Calculations on ordered Lu2TiMg0.5Zn0.5N [I4/mmm] with r²SCAN yield a cell volume of 361.7 Å³ and a number of atoms in the cell of 20.
With r²SCAN, we obtain for Bi2Hf [Pnma] a cell volume (12 atoms) of 318.2 Å³ and a volume per atom of 26.52 Å³.